{"compound": "Ba2As2O7", "space_group": "C2/m, #12", "method": "r2SCAN", "unit cell volume [Å³]": 405.5, "number of formula units Z": 2, "volume per atom [Å³]": 18.43}
{"compound": "Rb3Cd2Cl7", "space_group": "I4/mmm", "method": "optB88-vdW", "unit cell volume (24 atoms) [Å³]": 733.7, "volume per atom [Å³]": 30.57}